First-principles data

1. MgAg4 (I4/m): DFT-r2SCAN spectral width of the hyperbolic regime 0.00 eV, average interband contribution to Im(ε) in the 800–2500 nm range 14
2. MoGa12Al6 (R-3): DFT-r2SCAN spectral width of the hyperbolic regime 0.00 eV, average interband contribution to Im(ε) in the 800–2500 nm range 74
3. AgSn2 (I4/mmm): DFT-r2SCAN spectral width of the hyperbolic regime 0.00 eV, average interband contribution to Im(ε) in the 800–2500 nm range 49
4. BaSn4 (Cmcm): DFT-r2SCAN spectral width of the hyperbolic regime 0.00 eV, average interband contribution to Im(ε) in the 800–2500 nm range 57